DFT results

When magnesium platinum boride (Mg2Pt5B) in I4mm is calculated with r²SCAN, the average Bader charge of Mg is 1.65 e, the average Bader charge of Pt is -0.78 e and the average Bader charge of B is 0.58 e.

We ran r²SCAN on YCu4Zn8 intermetallic in I4/mmm and found that its average Bader charge of Y is 1.66 e, its average Bader charge of Cu is -0.32 e and its average Bader charge of Zn is -0.05 e.

When cesium potassium rhenium oxide (CsK2ReO4) in I-4 is calculated with r²SCAN, the average Bader charge of Cs is 0.83 e, the average Bader charge of K is 0.86 e, the average Bader charge of Re is 2.12 e and the average Bader charge of O is -1.17 e.

When lanthanum zinc arsenide (LaZn3As3) in Pnma is calculated with r²SCAN, the average Bader charge of La is 1.70 e, the average Bader charge of Zn is 0.54 e and the average Bader charge of As is -1.11 e.

We ran r²SCAN on hafnium iron palladium arsenide (Hf3Fe2Pd2As4) in Pm and found that its average Bader charge of Hf is 1.67 e, its average Bader charge of Fe is 0.10 e, its average Bader charge of Pd is -0.53 e and its average Bader charge of As is -1.04 e.

We ran r²SCAN on ε-dititanium nitride in P42/mnm and found that its average Bader charge of Ti is 1.02 e and its average Bader charge of N is -2.04 e.

When Ti4TaRh5 intermetallic in P4/mmm is calculated with r²SCAN, the average Bader charge of Ti is 1.43 e, the average Bader charge of Ta is 1.05 e and the average Bader charge of Rh is -1.36 e.

We ran r²SCAN on Ag4PbP10 in R3m and found that its average Bader charge of Ag is 0.16 e, its average Bader charge of Pb is 0.71 e and its average Bader charge of P is -0.14 e.

When potassium cobalt hydride (K3Co2H9) in P63/mmc is calculated with r²SCAN, the average Bader charge of K is 0.82 e, the average Bader charge of Co is 0.48 e and the average Bader charge of H is -0.38 e.

When AgBr2Cl in Cm is calculated with r²SCAN+rVV10, the average Bader charge of Ag is 0.61 e, the average Bader charge of Br is -0.07 e and the average Bader charge of Cl is -0.47 e.

We ran r²SCAN on ScNi2Sn intermetallic in P63/mmc and found that its average Bader charge of Sc is 1.50 e, its average Bader charge of Ni is -0.66 e and its average Bader charge of Sn is -0.17 e.

When PdPt7Cu4 intermetallic in P-3m1 is calculated with r²SCAN, the average Bader charge of Pd is 0.09 e, the average Bader charge of Pt is -0.22 e and the average Bader charge of Cu is 0.36 e.

We ran r²SCAN+rVV10 on silver rhenium bromide (AgReBr6) in R-3 and found that its average Bader charge of Ag is 0.59 e, its average Bader charge of Re is 1.53 e and its average Bader charge of Br is -0.35 e.

When V6Mo5Sn intermetallic in Immm is calculated with r²SCAN, the average Bader charge of V is 0.66 e, the average Bader charge of Mo is -0.63 e and the average Bader charge of Sn is -0.78 e.

We ran r²SCAN+rVV10 on TlAsO2 in Cc and found that its average Bader charge of Tl is 0.74 e, its average Bader charge of As is 1.74 e and its average Bader charge of O is -1.24 e.

We ran r²SCAN on Mg14ZrAl in Amm2 and found that its average Bader charge of Zr is -3.62 e and its average Bader charge of Al is -2.94 e.

When Na3Sr3Sb2P in P-62m is calculated with r²SCAN+rVV10, the average Bader charge of Na is 0.77 e, the average Bader charge of Sr is 1.38 e, the average Bader charge of Sb is -2.12 e and the average Bader charge of P is -2.20 e.

We ran r²SCAN+U+rVV10 on cesium strontium chromium bromide (Cs3SrCr2Br9) in P-3m1 and found that its average Bader charge of Cs is 0.86 e, its average Bader charge of Sr is 1.55 e, its average Bader charge of Cr is 1.28 e and its average Bader charge of Br is -0.74 e.

We ran r²SCAN on YAg4Zn intermetallic in C2/m and found that its average Bader charge of Y is 1.73 e, its average Bader charge of Ag is -0.47 e and its average Bader charge of Zn is 0.14 e.

We ran r²SCAN+rVV10 on WO2IBr in Cc and found that its average Bader charge of W is 2.71 e, its average Bader charge of O is -1.06 e, its average Bader charge of I is -0.19 e and its average Bader charge of Br is -0.40 e.

When Ba2ZnGa4Ge3 in P-4m2 is calculated with r²SCAN, the average Bader charge of Ba is 1.25 e, the average Bader charge of Zn is -0.22 e, the average Bader charge of Ga is -0.07 e and the average Bader charge of Ge is -0.66 e.

When Sc4Zn3Si in R-3m is calculated with r²SCAN, the average Bader charge of Sc is 1.42 e, the average Bader charge of Zn is -1.22 e and the average Bader charge of Si is -2.01 e.

When PtSi4P4 in P1 is calculated with r²SCAN, the average Bader charge of Pt is -1.06 e, the average Bader charge of Si is 1.75 e and the average Bader charge of P is -1.49 e.

We ran r²SCAN on sodium beryllium hydride (Na4BeH6) in Cc and found that its average Bader charge of Na is 0.84 e, its average Bader charge of Be is 1.61 e and its average Bader charge of H is -0.83 e.

When C8H16Cl2O2Pt in C2/c is calculated with r²SCAN+rVV10, the average Bader charge of Pt is 0.51 e, the average Bader charge of H is 0.06 e, the average Bader charge of C is 0.25 e, the average Bader charge of O is -1.15 e and the average Bader charge of Cl is -0.60 e.

We ran r²SCAN+rVV10 on NaPaCl14 in P1 and found that its average Bader charge of Na is 0.90 e, its average Bader charge of Pa is 2.67 e and its average Bader charge of Cl is -0.26 e.

When magnesium rhodium antimonide (Mg3Rh3Sb) in R-3m is calculated with r²SCAN, the average Bader charge of Mg is 1.57 e, the average Bader charge of Rh is -1.55 e and the average Bader charge of Sb is -0.06 e.

We ran r²SCAN on Heusler TiMnCo2 and found that its average Bader charge of Ti is 1.39 e, its average Bader charge of Mn is 0.28 e and its average Bader charge of Co is -0.83 e.

When Nd2(CO3)3 in I213 is calculated with r²SCAN, the average Bader charge of Nd is 2.35 e, the average Bader charge of C is 2.38 e and the average Bader charge of O is -1.31 e.

We ran r²SCAN on Ti6Rh5Cu intermetallic in Immm and found that its average Bader charge of Ti is 1.40 e, its average Bader charge of Rh is -1.52 e and its average Bader charge of Cu is -0.78 e.

We ran r²SCAN on HfTaMn4 intermetallic in P-3m1 and found that its average Bader charge of Hf is 1.22 e, its average Bader charge of Ta is 0.48 e and its average Bader charge of Mn is -0.43 e.

We ran r²SCAN on Zr4PdAl in I422 and found that its average Bader charge of Zr is 0.70 e, its average Bader charge of Pd is -2.14 e and its average Bader charge of Al is -0.67 e.